Simulation summary

intermetallic Tc2Ru5Ir (Amm2, no. 38) was studied in r2SCAN, where its ρλ figure of merit along the worst transport axis equals 9.34 ×10⁻¹⁶ Ω m².

Within r2SCAN, the bismuth copper tin sulfide Bi2CuSnS5 (Cmc2_1, no. 36) is found to have a ρλ figure of merit along the worst transport axis of 56.8 ×10⁻¹⁶ Ω m².

the titanium rhodium silicide Ti2RhSi2 (P4/mbm, no. 127) was studied in r2SCAN, where its ρλ figure of merit along the worst transport axis equals 58.8 ×10⁻¹⁶ Ω m².

the silver cobalt telluride AgCoTe4 (C2/m, no. 12) was studied in r2SCAN+rVV10, where its ρλ figure of merit along the worst transport axis equals 59.3 ×10⁻¹⁶ Ω m².